At the r2SCAN with HSE06 band edges level, Er on the Hg site in aktashite (Cu6Hg3As4S12) (in the growth that favours it most) (remark: further charges may be stable) shows a formation energy with Fermi level at valence band top (charge +1) of 1.02 eV and a formation energy with Fermi level at valence band top (charge -1) of 2.92 eV.

At the HSE06 + SOC level, Al0.5625Ga0.4375As0.3125Sb0.6875/InAs on InAs(001) shows an electron barrier from the first layer into the second of -1.067 eV, a hole barrier from the first layer into the second of 0.272 eV, a calculated first layer's gap of 1.095 eV and a calculated second layer's gap of 0.300 eV.

According to r2SCAN, Y2MgIr (space group P4/mmm) has a mean interband ε2 from 800 to 2500 nm of 28.

At the r2SCAN level, CaSnWO6 (space group P-31c) (at 300 K) shows a cubic forces at classical thermal displacements percent of harmonic of 15, a four phonon percent of heat carrying phonons scattering of 5 and a tunnelling percent of conductivity of 7.

At the r2SCAN level, IrSiP (space group Pmn2_1) shows a net magnetic moment of 0.00 μB/atom.

According to r2SCAN + SOC, holes in SrLa2O4 (space group Fd-3m) (remark: The holes are so heavy that they may hop rather than move in bands, which the calculation assumes) has a highest power factor over relaxation time (300 K) of 18 ×10¹⁰ W/(m K² s), a highest power factor over relaxation time (600 K) of 18 ×10¹⁰ W/(m K² s) and a highest power factor over relaxation time (900 K) of 18 ×10¹⁰ W/(m K² s).

According to r2SCAN, ZrCrCo (space group Amm2) has a states at the Fermi level per eV per atom of its element (Zr 4d) of 0.70, a states at the Fermi level per eV per atom of its element (Cr 3d) of 0.73 and a states at the Fermi level per eV per atom of its element (Co 3d) of 0.70.

At the r2SCAN level, HfPd12Al3 (space group P4/mmm) shows an interband ε2 (3 eV) of 13 and an interband ε2 (5 eV) of 6.6.